| formula | symmetry | case | functional | remark | result |
|---|---|---|---|---|---|
| Ag2Mn(BO3)2 | R-3 | - | HSE06 | - | calculated least direct gap 2.70 eV |
| β-AgVO3 | No. 12 | - | r2SCAN shifted to the HSE06 gap | - | refractive index at long wavelengths 2.31; electronic permittivity 5.32; refractive index at 589 nm 2.43; birefringence at long wavelengths 0.164; birefringence at 589 nm 0.206; Abbe number 13 |
| SrGa2TiO6 | No. 15 | - | r2SCAN | - | mean Bader charge (Sr) 1.66 e; mean Bader charge (Ga) 1.98 e; mean Bader charge (Ti) 2.23 e; mean Bader charge (O) -1.31 e |
| Li6CrCl8 | No. 139 | - | r2SCAN+U shifted to the HSE06 gap | - | refractive index at 589 nm (across c) 1.72; refractive index at 589 nm (along c) 1.71 |
| Ba5In2As | No. 140 | - | r2SCAN | - | states at the Fermi level 0.59 per eV per atom |
| Y3In3HfSe8 | No. 166 | - | HSE06 with spin–orbit coupling | - | undoped Seebeck coefficient (300 K) 417 μV/K; undoped Seebeck coefficient (600 K) 231 μV/K; undoped Seebeck coefficient (900 K) 172 μV/K |
| GeVO2 | No. 166 | - | r2SCAN | - | net magnetic moment 0.0 μB/atom |
| Gd3VO5(OH)3 | No. 11 | - | r2SCAN+U | - | energy above hull 0.0 meV/atom; density 6.44 g/cm³ |
| La5Si3 | No. 140 | - | r2SCANh | - | formation energy -0.7 eV/atom |
| NaMoAl2F6 | No. 225 | with the lattice vectors of NaMoTl2F6 | r2SCAN | without LO-TO splitting | highest zone-center phonon frequency 528 cm-1 |
| Sr2Pd2SiGe5 | No. 38 | - | r2SCAN | - | density of states within about 0.2 eV of the Fermi level 0.344 states/eV per atom |
| CuPdSbS3 | No. 19 | - | r2SCAN | - | mean electron effective mass 0.84 m_e |
| C (0001) (P6_3/mmc) deposited on ScAl3 (111) (Pm-3m) | - | - | r2SCAN+rVV10 | - | work of separation 0.339 J/m²; shortest distance across 3.63 Å; contact potential 0.0861 eV |
| AgGa(SO4)2 | No. 12 | - | r2SCAN | - | shear modulus 27.9 GPa; Young's modulus 71.6 GPa; Poisson ratio 0.28; density 4.15 g/cm³; hydrostatic bulk modulus 38.4 GPa; universal anisotropy index 3.1 |
| Ag4In3Ga(SeO4)8 | C2/m | - | r2SCANh | - | formation energy -0.9 eV/atom |
| PbSnO3/K0.5Ag0.5TaO3 on PbSnO3(001) | - | - | a dielectric-dependent hybrid with spin–orbit coupling | this method failed a lab check: barrier for electrons | electron barrier from the first layer into the second 0.114 eV |
| Sr2AlNbO6 | Fm-3m | +3% uniaxial strain along [111] | PET-MAD-S 1.6+D3(BJ) (machine-learned potential) | - | energy relative to the unstrained cell 9.464 meV/atom; uniaxial stress, positive in tension 8.525 GPa |
| Co4Si | No. 2 | - | r2SCAN | - | states at the Fermi level per eV per atom of its element (Co 3d) 0.78; states at the Fermi level per eV per atom of its element (Si 3p) 0.21 |
| V5Mo4Ru | No. 123 | - | r2SCAN | - | interband ε2 (3 eV) 26; interband ε2 (5 eV) 15 |
| RaMn(SO4)2 | No. 12 | - | HSE06 | - | sizes of the largest moments within atomic spheres (Mn) 4.26 μB |
| NaZn2AlSe3S | Cm | - | HSE06 | - | elastic Debye temperature 259.3 K |
| Rb3Cr(OH)6 | No. 167 | - | r2SCAN+U shifted to the HSE06 gap | - | onset of direct absorption at 1 per μm 5.36 eV; calculated onset above band gap 0.95 eV; onset of direct absorption at 10 per μm 6.04 eV; direct absorption at 589 nm 0.00 per μm; efficiency of an ideal solar cell 0.5 μm thick by direct absorption 0.0 % |
| Sn0.879Si0.121Se2 | P-3m1 | random alloy | r2SCAN+rVV10 | - | volume 26 Å³/atom |
| ordered Ge0.5Si0.5O2 | No. 152 | - | r2SCAN | - | formation energy -2.4 eV/atom |
| La6Al2GeS14 | No. 143 | - | r2SCAN | signs depend on the cell's orientation | second-harmonic coefficient (d33) -2.87 pm/V; second-harmonic coefficient (d31) 2.68 pm/V; second-harmonic coefficient (d11) 1.83 pm/V; second-harmonic coefficient (d22) 1.48 pm/V |
| ZrAuAl | P63/mmc | +1.5% uniaxial strain along [11-20] | HSEsol | - | density of states within about 0.2 eV of the Fermi level 0.519 states/eV per atom; energy relative to the unstrained cell 3.048 meV/atom; uniaxial stress, positive in tension 2.939 GPa |
| MgNiCoF6 | P-31c | - | r2SCAN+U | - | field gradient Vzz (Mg) 0.43 ×10²¹ V/m²; field gradient's asymmetry (Mg) 0.00; quadrupole coupling size (Mg) 2.06 MHz; highest NQR line (Mg) 0.619 MHz; field gradient Vzz (Ni) -0.166 ×10²¹ V/m²; field gradient's asymmetry (Ni) 0.00 |
| Cs2MgCrS4 | No. 70 | - | r2SCAN+rVV10 shifted to the HSE06 gap | - | calculated onset above band gap 0.09 eV; onset of direct absorption at 10 per μm 2.65 eV; direct absorption at 589 nm 0.00 per μm; efficiency of an ideal solar cell 0.5 μm thick by direct absorption 12.9 % |
| LaPSe4 | No. 11 | 2p core orbital of phosphorus, reference: CoP, in space group 62 | r2SCAN | - | binding energy from the valence band top 130.76 eV; binding energy shift 1.26 eV; initial state part of the shift 0.40 eV; screening part of the shift 0.86 eV |
| Zr2NiPdCu2Al2 | No. 115 | - | r2SCAN | - | wavelength (dip in reflectance) 560 nm; reflectance (dip in reflectance) 39 % |
| BaGa4O7 | Pmn21 | - | HSE06 | - | volume 15 Å³/atom |
| LiAgPbBr4 | No. 74 | - | r2SCAN+rVV10 | - | hole mass (along b) 1.9 m_e; hole mass (along c) 2.4 m_e; hole mass (along a) 5.8 m_e |